{"formula": "YLiC2O6", "sg": "I-42d", "xc": "the learned potential PET-MAD, at its own relaxed structure and not DFT's", "equilibrium volume predicted by a machine-learned interatomic potential [Å³ per atom]": 11.85, "MLIP formation energy (MLIP-relaxed structures) [eV per atom]": -2.240, "ΔE_MLIP vs. competing phases (all phases MLIP-relaxed) [meV atom⁻¹]": 79}
{"formula": "Zr2P", "sg": "Pnma", "xc": "the learned potential PET-MAD, at its own relaxed structure and not DFT's", "equilibrium volume predicted by a machine-learned interatomic potential [Å³ per atom]": 18.78, "MLIP formation energy (MLIP-relaxed structures) [eV per atom]": -1.211, "ΔE_MLIP vs. competing phases (all phases MLIP-relaxed) [meV atom⁻¹]": 11}
{"formula": "Zn3Ba2Se5", "sg": "Cmc2_1", "xc": "the learned potential PET-MAD, at its own relaxed structure and not DFT's", "equilibrium volume predicted by a machine-learned interatomic potential [Å³ per atom]": 29.06, "MLIP formation energy (MLIP-relaxed structures) [eV per atom]": -1.399, "ΔE_MLIP vs. competing phases (all phases MLIP-relaxed) [meV atom⁻¹]": 99}
{"formula": "RuSi3As3", "sg": "Pbca", "xc": "the learned potential PET-MAD, at its own relaxed structure and not DFT's", "equilibrium volume predicted by a machine-learned interatomic potential [Å³ per atom]": 18.90, "MLIP formation energy (MLIP-relaxed structures) [eV per atom]": -0.166, "ΔE_MLIP vs. competing phases (all phases MLIP-relaxed) [meV atom⁻¹]": 123}
{"formula": "Zn2Ba3P4", "sg": "C2/m", "xc": "the learned potential PET-MAD, at its own relaxed structure and not DFT's", "equilibrium volume predicted by a machine-learned interatomic potential [Å³ per atom]": 26.66, "MLIP formation energy (MLIP-relaxed structures) [eV per atom]": -0.969, "ΔE_MLIP vs. competing phases (all phases MLIP-relaxed) [meV atom⁻¹]": 81}